Calculated properties

A defect pair of a vacancy on the Al sublattice and O replacing N in wurtzite AlN was studied in HSE06 (remark: v_Al can rearrange into a lower defect), where its association energy for Fermi level at the valence band maximum (> 0 is attractive) equals 0.29 eV, its association energy for Fermi level in the middle of the gap (> 0 is attractive) equals 2.98 eV, its association energy for Fermi level at the conduction band minimum (> 0 is attractive) equals 2.11 eV and its association energy for neutral pair from neutral constituents (> 0 is attractive) equals 5.43 eV.
Within r2SCAN, monoclinic Sn2Zn2Ba3 [C2/m, no. 12] (remark: metallic, and in good metals electrons carry most of the heat) is found to have a K/μ of 2.18, a speed of sound (longitudinal) of 2.97 km/s, a transverse sound velocity of 1.58 km/s, a Debye sound velocity vD of 1.77 km/s, a ΘD of 161 K and a lower limit of lattice thermal conductivity of 0.32 W m⁻¹ K⁻¹.
Within r2SCAN, rhombohedral Ga12Ni6Ba [R-3m, no. 166] is found to have an EFG tensor eigenvalue Vzz for Ba of 3.05 ×10²¹ V/m², an asymmetry parameter of the electric field gradient at Ba of 0.00, an absolute value of the nuclear quadrupole coupling constant of barium of 17.4 MHz, a frequency of the uppermost Ba NQR line of 8.69 MHz, an EFG tensor eigenvalue Vzz for Ni of -1.08 ×10²¹ V/m² and an asymmetry parameter of the electric field gradient at Ni of 0.72.
The (001) surface of Sc2Mn3Ru [C2/m] (ending in Sc over Ru) was studied in r2SCAN, where its workfunction equals 3.54 eV.
orthorhombic GaHo4SbS9 [Aea2, no. 41] was studied in r2SCAN, where its energy separation ΔE to the next valence band equals 0.00 eV.
Within r2SCAN with HSE06 band edges, N replacing As in tetragonal MgAs4 [P41212, no. 92] (Wyckoff position 8b at (0.02, 0.9, 0.13), most favourable chemical potential limit for the defect) is found to have a formation energy (EF = Eg/2) of 2.08 eV.
Within r2SCAN, SrRh3Al2 [P6/mmm] is found to have a colour parameter L* of 82, an a* value of -2, a CIE b* of 6 and a C* (CIELAB color) of 6.
Within r2SCAN, hexagonal InV4GeC2 [P-6m2, no. 187] is found to have a 400–700 nm absorption cross section per volume of a sphere in water in the small-particle limit of 13 μm²/μm³ and a 700–1350 nm absorption cross section per volume of a sphere in water in the small-particle limit of 5.8 μm²/μm³.